## Ni₄Rh (space group I4/mmm, tetragonal)
r2SCAN results
elastic constant C11: 389 GPa
elastic constant C12: 114 GPa
elastic constant C13: 178 GPa
elastic constant C33: 299 GPa
elastic constant C44: 151 GPa
elastic constant C66: 81.3 GPa